First-principles data

Compound; Space group; Functional; Spectral width of the indefinite-permittivity range [eV]; Mean imaginary part of the interband dielectric function from 800 to 2500 nm
CaCu2; P6/mmm; r²SCAN; 0.12; 13
Rh3Ga; Imm2; r²SCAN; 0.00; 67
Ba-Au-In compound BaAu3In3; #59; r²SCAN; 0.00; 47
Ta-Nb-In compound Ta4Nb5In; #123; r²SCAN; 0.00; 53
Ca-Ag-Al compound Ca2AgAl; #123; r²SCAN; 0.00; 13
Sr-In-Sn compound SrIn4Sn; #191; r²SCAN; 0.00; 67
CaNi2P2; P4/nmm; r²SCAN; 0.00; 30
FeCo; P4mm; r²SCAN; 0.00; 22
Sc-Ag compound ScAg8; #139; r²SCAN; 0.00; 39
Sc-Al compound Sc2Al; #194; r²SCAN; 0.00; 28
La-Al compound La2Al; #62; r²SCAN; 0.00; 45
Ba-Au-In-Ga compound Ba2AuIn4Ga3; #115; r²SCAN; 0.00; 29
Ca-Ag-Zn compound Ca3AgZn3; #12; r²SCAN; 0.00; 38
Ba2Pt3ZnSn4; P-4m2; r²SCAN; 0.00; 27
Sr-Au-In compound Sr3Au3In8; #71; r²SCAN; 0.00; 41
Fr2GdF6 (francium gadolinium fluoride); #189; r²SCAN; 0.00; 2.2
Mg-Ag-Ga compound MgAg5Ga6; #12; r²SCAN; 0.00; 45
La6ZnN2 (lanthanum zinc nitride); #139; r²SCAN+rVV10; 0.00; 39
Y-Cu-Zn compound Y3Cu8Zn3; #71; r²SCAN; 0.00; 53
Mg-Ag-Ga compound MgAg2Ga5; #55; r²SCAN; 0.00; 68
Ni2CuAl2; C2/c; r²SCAN; 0.00; 41
Mg5Rh6Si (magnesium rhodium silicide); #65; r²SCAN; 0.00; 24
Y-Ag-Sn compound Y2Ag3Sn; #69; r²SCAN; 0.00; 36
shandite-type Ni3S2Sn2; #166; r²SCAN; 0.00; 30
Ba-Au-Zn-Bi compound Ba2Au4Zn3Bi; #115; r²SCAN; 0.00; 45
Ni5CuSi3 (nickel copper silicide); #193; r²SCAN; 0.00; 20
Mg-Ni-Rh compound Mg8NiRh2; #12; r²SCAN; 0.00; 36
Nb2Ni3Si; P63/mmc; r²SCAN; 0.00; 48
Ba-Cu-Au compound Ba2CuAu2; #12; r²SCAN; 0.00; 27